DFT results

NiZrHfSi2 [C2/m]
functional: r²SCAN
D(EF) with spin-orbit interaction: 0.60 per eV per atom
atomisation energy per atom including spin-orbit effects: 6.02 eV atom⁻¹